{"compound": "Co2VAl", "space_group": "Fm-3m", "method": "r²SCAN", "magnetization M [μB/atom]": 0.50, "expt.": "saturation moment per atom = 0.412 μB (L2_1/B2, partial B2 disorder)"}
{"compound": "monoclinic Cu11Mn13O32", "space_group": "C2/m, No. 12", "method": "r²SCAN+U", "magnetization M [μB/atom]": 0.68}
{"compound": "Sr4PbTe5", "space_group": "R-3m", "method": "r²SCAN+rVV10", "magnetization M [μB/atom]": 0.00}
{"compound": "triclinic BeMg2N6Si3", "space_group": "P1, No. 1", "method": "r²SCAN", "magnetization M [μB/atom]": 0.00}
{"compound": "orthorhombic Al3Cl4O4V", "space_group": "Fmm2, No. 42", "method": "r²SCAN+SOC", "magnetization M [μB/atom]": 0.17}
{"compound": "hexagonal AgCuFe2O4", "space_group": "P-6m2, No. 187", "method": "HSE", "remark": "doubtful: the run may have ended in a false, metastable or unconverged electronic or spin state", "magnetization M [μB/atom]": 0.25}
{"compound": "CsCl-type CoTi", "method": "r²SCAN", "magnetization M [μB/atom]": 0.45}
{"compound": "tetragonal Cu2Si2Y", "space_group": "I4/mmm, No. 139", "method": "r²SCAN", "magnetization M [μB/atom]": 0.00}
{"compound": "tetragonal O6Pb2RuTa", "space_group": "P4/mmm, No. 123", "system": "(110) in-plane biaxial strain of -2%", "method": "r²SCAN", "magnetization M [μB/atom]": 0.10}
{"compound": "tetragonal Al4Co2Mn", "space_group": "P4/mmm, No. 123", "method": "r²SCAN", "remark": "not the ground state; doubtful", "magnetization M [μB/atom]": 0.33}
{"compound": "rocksalt CrN", "space_group": "Fm-3m, No. 225", "method": "r²SCAN0", "remark": "in its own antiferromagnetic order", "magnetization M [μB/atom]": 0.00}
{"compound": "Ba2GdO6Sb double perovskite", "method": "PBE0", "magnetization M [μB/atom]": 0.70}
{"compound": "hexagonal Se2Te4V3", "space_group": "P-6m2, No. 187", "method": "LDA (VWN)", "magnetization M [μB/atom]": 0.26}
{"compound": "tetragonal Au4FeMnZn2", "space_group": "P4/mmm, No. 123", "method": "MS2", "magnetization M [μB/atom]": 0.88}
{"compound": "trigonal Ag6KNbNdO12Sc3", "space_group": "P312, No. 149", "method": "r²SCAN", "remark": "4f moments left out", "magnetization M [μB/atom]": 0.00}
{"compound": "trigonal EuGeO6Sb", "space_group": "P312, No. 149", "method": "r²SCAN", "magnetization M [μB/atom]": 0.67}